| formula | space group | system | functional | remark | result |
|---|---|---|---|---|---|
| YCoRu | Imma, no. 74 | - | r2SCAN meta-GGA | - | ε2^inter(3 eV) 17; ε2^inter(5 eV) 7.7 |
| VPt3 | Pm-3m, no. 221 | uniaxial strain ε = +1.5% along [001] | HSE06 hybrid DFT | - | lowest q = 0 optical phonon frequency ν_opt (minus sign if imaginary) 116.0 cm^-1 |
| hexagonal MnSb(10-10)/hexagonal Hf5Al3N(10-10) | - | - | r2SCAN+rVV10 | - | interfacial work of separation 2.33 J/m^2; shortest nearest-neighbour distance across the interface 2.65 Å; contact potential difference (CPD) -0.01 eV |
| arsenic | Pm-3m, no. 221 | - | r2SCAN meta-GGA | - | As-4s N(EF) per eV per As atom 0.049; As-4p N(EF) per eV per As atom 0.33 |
| hexagonal GdInO3(10-10) deposited on rhombohedral Ca2AsI(10-14) | - | - | r2SCAN+rVV10 with HSE06 band edges | 4f levels left out | valence-band offset (GdInO3 minus Ca2AsI) -3.07 eV; conduction-band offset (GdInO3 minus Ca2AsI) -1.64 eV |
| FeSi-type rhodium monogermanide | - | - | r2SCAN + spin-orbit coupling | The undoped crystal's own electrons and holes change the coefficient by 10 μV/K or more up to 10²¹ per cm³ at 300 K, up to 10²¹ at 600 K and up to 10²¹ at 900 K, and the second set's often at heavier doping and lower temperature too. Those values hang on the overlap, and on giving electrons and holes the same relaxation time. HSE06 gives these bands no gap | carrier concentration n = p in the undoped material at room temperature 4.6e+20 cm⁻³; carrier concentration n = p in the undoped material at 600 K 5.9e+20 cm⁻³; carrier concentration n = p in the undoped material at 900 K 8e+20 cm⁻³ |
| V6Cr5Si | Immm, no. 71 | - | r2SCAN meta-GGA | - | V 3d electron count per atom (filled states) 3.9; vanadium 3d band centre (filled states only, Fermi level at zero) -1.69 eV; Cr 3d electron count per atom (filled states) 5.2; chromium 3d band centre (filled states only, Fermi level at zero) -1.66 eV; Si 3p electron count per atom (filled states) 3.2; silicon 3p band centre (filled states only, Fermi level at zero) -3.79 eV |
| RaZrO3 | Pm-3m, no. 221 | - | r2SCAN meta-GGA | - | rigidity modulus 100 GPa; Young's modulus (Y) 248 GPa |
| Rb2NaTcF6 | I4/mmm, no. 139 | - | r2SCAN meta-GGA | - | enthalpy of formation -2.8 eV/atom |
| Pb5I2F8 | R3m, no. 160 | conduction-band electrons | HSE06 + spin-orbit coupling | - | absolute Seebeck coefficient S(T = 600 K) at doping level N = 1e+18 cm⁻³ -678 μV K⁻¹; absolute Seebeck coefficient S(T = 600 K) at doping level N = 1e+19 cm⁻³ -479 μV K⁻¹; absolute Seebeck coefficient S(T = 600 K) at doping level N = 1e+20 cm⁻³ -280 μV K⁻¹; absolute Seebeck coefficient S(T = 600 K) at doping level N = 1e+21 cm⁻³ -80 μV K⁻¹ |
| Y3(BO3)S3 | P-1, no. 2 | - | r2SCAN meta-GGA | - | maximum phonon frequency 1351 cm^-1; maximum longitudinal phonon frequency at the Gamma point 1351 cm^-1; phonon band centre 354 cm^-1; Debye temperature ΘD based on the mean phonon frequency ⟨ω⟩ 680 K; maximum phonon gap width Δω_max 297 cm^-1; vibrational energy at 0 K 65.9 meV per atom |
| C9H17NO6 | P2_1, no. 4 | neutral nitrogen-site vacancy (V_N), under nitrogen-rich conditions | r2SCAN+rVV10 | - | formation energy E_f 2.9 eV |